First-principles data

crystal & space group & case & theory & remark & result \\
\hline
NiPd(NH₃)₄(C₂O₄)₂·4H₂O & I222, No. 23 & - & r²SCAN+U+rVV10 & - & energy above the ground-state hull 50 meV/atom; density ρ 2.13 g/cm^3 \\
RuAs₂(101) on top of Cs₂P₃(111) & - & - & r²SCAN+rVV10 with HSE06 band edges & - & VBM of RuAs₂ relative to Cs₂P₃ 0.119 eV; CBM of RuAs₂ relative to Cs₂P₃ -0.272 eV \\
Cs₂UOBr₅ & I4mm, No. 107 & - & HSE06 & - & size of the largest magnetic moment inside any uranium atomic sphere 0.78 Bohr magnetons \\
SrInAs & Pnma & - & r²SCAN+rVV10 & - & magnitude of CQ(In) 224 MHz; position of the highest-frequency peak in the indium NQR spectrum 36.4 MHz; As-site Vzz 16.7 ×10²¹ V/m²; ηQ(As) 0.45; magnitude of CQ(As) 126 MHz; position of the highest-frequency peak in the arsenic NQR spectrum 64.9 MHz \\
gray As & - & (011̄2) surface plane, top layer As, then As & r²SCAN+rVV10 & - & outward relaxation of surface As atoms relative to the slab center -0.30 Å \\
LaFe₂Ge₂ & I4/mmm, No. 139 & (101) surface plane, top layer half a layer of La, then Fe & r2SCAN & - & surface energy 1.39 J m⁻² \\
BaMoF6 & P-1 & - & r²SCAN+U & - & dω/dP of the highest-frequency phonon 3.0 cm-1/GPa; Grüneisen parameter of the highest-frequency mode 0.21; minimum of −∂ln ωi/∂ln V over modes with ωi ≥ 50 cm-1 0.15; elastic bulk modulus 43 GPa \\
Ag₂GeSiTe₄ & Fmm2, No. 42 & holes & HSE06 with spin–orbit coupling & - & Seebeck coefficient at 300 K and a carrier concentration of 1e+18 cm⁻³ 403 μV K⁻¹; Seebeck coefficient at 300 K and a carrier concentration of 1e+19 cm⁻³ 214 μV K⁻¹; Seebeck coefficient at 300 K and a carrier concentration of 1e+20 cm⁻³ 87 μV K⁻¹; Seebeck coefficient at 300 K and a carrier concentration of 1e+21 cm⁻³ 46 μV K⁻¹ \\
Ba₂Te₃O₁₀ & C2/m, No. 12 & - & r2SCAN & - & mean atomic volume 14.9 Å^3/atom \\
CsY2TlSe4 & P-6m2 & - & HLE16 & - & calculated VBM–CBM gap 2.44 eV \\
C₈H₁₂MnN₁₀O₂ & Cc, No. 9 & - & r²SCAN+rVV10 & - & Mn-site Vzz -3.32 ×10²¹ V/m²; ηQ(Mn) 0.61; magnitude of CQ(Mn) 26.5 MHz; position of the highest-frequency peak in the manganese NQR spectrum 7.47 MHz \\
beta-Li3TaO4 & C2/c & - & r2SCAN & - & bulk modulus 102 GPa \\
BaSr₅SSe₃Te₂ & Cm, No. 8 & [100] axis strained uniaxially by -2.4% & HSE06 & - & lattice constant a 19.41 Å; lattice parameter b 4.556 Å; lattice parameter c 9.120 Å; density ρ 4.634 g/cm^3; mean nearest-neighbor separation 3.123 Å; minimum distance from Ba to its nearest neighbors 3.183 Å \\
double perovskite Sr₂NiUO₆ & - & - & HSE06 & - & calculated direct band gap 3.28 eV; calculated Eg^SOC 2.99 eV \\
Y₂Te₄O₁₁ & C2/c, No. 15 & T/K = 600 & r2SCAN & - & median speed of the phonons responsible for heat conduction along the hardest heat-flow direction 1.6 km s⁻¹; median relaxation time of heat-carrying phonons along the lowest-κ direction 5.5 ps \\
Sc₅RhIn₄ & P4/mmm, No. 123 & - & r2SCAN & - & bulk modulus 80 GPa \\
Cd2ZnS3 & Imm2 & Sb on S's site & the study of a defect (r²SCAN, against HSE06's band edges, with one trapped carrier's self-interaction removed) & - & formation energy of the defect with the Fermi level at mid-gap, under growth conditions that favour it 1.48 eV \\
LaMnAl6 & P4/mmm & spins alternating (100) planes & r²SCAN+rVV10 & doubtful: it includes the strain energy of another functional's geometry & energy relative to the FM-initialized state 94.61 meV per Mn atom \\
IrPtSnSiSb & P2₁, No. 4 & - & r²SCAN+rVV10 & - & ΔE vs. competing phases 83 meV/atom; atomisation energy per atom 5.46 eV per atom; total DOS at the Fermi energy 0.30 per eV per atom \\
NbWCrN₃ & Cm, No. 8 & - & HSE12s & - & highest spin moment of any atom 3.078 Bohr magnetons \\
La₃Pd₂Zn₄ & C2/m, No. 12 & - & r2SCAN & - & reflectance at a wavelength of 450 nm 44 %; reflectance at a wavelength of 550 nm 60 %; reflectance at a wavelength of 633 nm 72 %; reflectance at a wavelength of 650 nm 74 % \\
ZnCd₅Se₃S₃ & Pm, No. 6 & - & PET-MAD-S 1.6 (machine-learned potential) & - & Debye characteristic temperature from elastic data 208.2 K \\
Ca₂Cu₂Ga & C2/c, No. 15 & - & r2SCAN & - & resistivity–mean free path product along the worst axis 24.8 ×10⁻¹⁶ Ω m² \\
MoSe₂ & P6̄m2, No. 187 & under 4 GPa & r²SCAN+rVV10 & - & mean atomic volume 19.8 Å^3/atom \\
Mg₂Rh₂Al & P4/mbm, No. 127 & - & r2SCAN & - & average net Bader charge per Mg atom 1.57 e; average net Bader charge per Rh atom -2.39 e; average net Bader charge per Al atom 1.65 e \\
K₂NpSbTe₄ & P2/m, No. 10 & - & r²SCAN+rVV10 & - & atomisation energy per atom 3.46 eV per atom; density ρ 5.46 g/cm^3; ΔHf (incl. SOC) -0.980 eV per atom \\
SrCu3O4 & Pmmm & - & r²SCAN+U & - & density ρ 5.99 g/cm^3; ΔE vs. competing phases 49 meV/atom \\
Cr₂CoIr & Pmm2, No. 25 & - & r2SCAN & - & magnetic moment per atom 0.00 Bohr magnetons per atom \\
ZnGaF5 & Immm & +3% uniaxial strain along [100] & SCAN0 & - & calculated minimum direct band gap 7.885 eV \\
ZnGa₁₂Al₆ & R3̄, No. 148 & - & r2SCAN & - & average net Bader charge per Zn atom 0.04 e; average net Bader charge per Ga atom -0.45 e; average net Bader charge per Al atom 0.89 e \\
Cr₃GeTe₃ & P6₃/m, No. 176 & - & r2SCAN & - & rigidity modulus 24 GPa; Young's modulus (Y) 61 GPa \\
KNaLiAs & R3m, No. 160 & - & PBEsol & - & bulk modulus 17 GPa \\